{"formula": "orthorhombic SnMo3Te8", "sg": "Pmm2, No. 25", "xc": "LDA", "volume of the unit cell (Z = 1) [Å³]": 317.3}
{"formula": "rhombohedral Al2Ru4NbTi", "sg": "R-3m, No. 166", "xc": "PET-OMat-S (machine-learned potential)", "unit cell volume (hexagonal axes, Z = 3) [Å³]": 348.0}
{"formula": "tetragonal Cu3Au4", "sg": "I4/mmm, No. 139", "xc": "HSE06", "unit-cell volume [Å³]": 213.0, "number of formula units Z": 2}
{"formula": "Cr2AlB2", "sg": "Cmmm", "xc": "r2SCAN", "unit cell volume (10 atoms) [Å³]": 93.14}
{"formula": "Co3Ru", "sg": "Fm-3m", "xc": "r2SCAN", "conventional cell volume (16 atoms) [Å³]": 192.8}
{"formula": "Fe7Ge", "sg": "Fm-3m", "xc": "SevenNet-l3i5 (machine-learned potential)", "volume of the conventional unit cell [Å³]": 387.6, "number of atoms in the cell": 32}
{"formula": "Hf2NbC3", "sg": "C2/m", "xc": "HISS", "volume of the unit cell [Å³]": 142.4, "number of formula units Z": 2, "volume per atom [Å³]": 11.87}
{"formula": "orthorhombic ordered Mg0.75Zn0.25S0.75Te0.25", "sg": "Amm2, No. 38", "xc": "LDA", "unit cell volume (16 atoms) [Å³]": 380.5}
{"formula": "monoclinic Rh2Ni3Co", "sg": "C2/m, No. 12", "xc": "r2SCAN", "volume of the conventional unit cell [Å³]": 143.2, "number of atoms in the cell": 12}
{"formula": "vacancy-ordered layered perovskite Bi2Cs3Br9", "xc": "r2SCAN", "cell volume [Å³]": 555.8, "number of atoms in the cell": 14, "volume per atom [Å³]": 39.70}
{"formula": "monoclinic UCr14Ni8Be8O40", "sg": "P2/m, No. 10", "xc": "r2SCAN", "volume of the unit cell [Å³]": 685.1, "number of atoms in the cell": 71, "volume per atom [Å³]": 9.650}
{"formula": "monoclinic AlGa2SbAs2", "sg": "Cm, No. 8", "xc": "PET-OMat-S (machine-learned potential)", "unit-cell volume [Å³]": 308.3, "number of atoms in the cell": 12}
{"formula": "Na3Cl2I", "sg": "P-3m1", "xc": "LDA", "volume of the unit cell [Å³]": 142.2, "number of formula units Z": 1}
{"formula": "monoclinic Ge5Si4C3", "sg": "Cm, No. 8", "xc": "PBE", "cell volume V [Å³]": 391.1, "number of atoms in the cell": 24, "volume per atom [Å³]": 16.29}
{"formula": "ZnCl2", "sg": "P42/nmc", "xc": "rev-vdW-DF2", "volume of the unit cell (Z = 2) [Å³]": 144.8}
{"formula": "Hf3NbC4", "sg": "R-3m", "xc": "r2SCAN", "unit cell volume (hexagonal axes) [Å³]": 291.6, "number of atoms in the cell": 24, "volume per atom [Å³]": 12.15}
{"formula": "monoclinic C4Cl6", "sg": "C2/m, No. 12", "xc": "rVV10", "volume of the unit cell (Z = 2) [Å³]": 475.1, "volume per atom [Å³]": 23.75}
{"formula": "tetragonal Mo2NbHf2C5", "sg": "I4/mmm, No. 139", "xc": "PET-MAD-S 1.6 (machine-learned potential)", "conventional cell volume (Z = 2) [Å³]": 225.8}
{"formula": "AlB2-type ZrB2", "xc": "vdW-DF2", "unit cell volume (3 atoms) [Å³]": 32.04}
{"formula": "tetragonal ScMgSi2", "sg": "P4/mmm, No. 123", "xc": "HISS", "cell volume [Å³]": 67.24, "number of atoms in the cell": 4, "volume per atom [Å³]": 16.81}
{"formula": "Zr4GeSi3", "sg": "P21/m", "xc": "r2SCAN", "volume of the unit cell [Å³]": 287.0, "number of formula units Z": 2}
{"formula": "monoclinic ordered Cd0.75Zn0.25S0.5Te0.5", "sg": "Pm, No. 6", "xc": "HSE06", "conventional cell volume (8 atoms) [Å³]": 229.2}
{"formula": "tetragonal Ni6Mg2B", "sg": "P4/mmm, No. 123", "xc": "r2SCAN", "conventional cell volume (Z = 1) [Å³]": 101.2}
{"formula": "trigonal CSi3Ge4", "sg": "P3m1, No. 156", "xc": "PET-OMat-S (machine-learned potential)", "unit cell volume [Å³]": 155.8, "number of atoms in the cell": 8}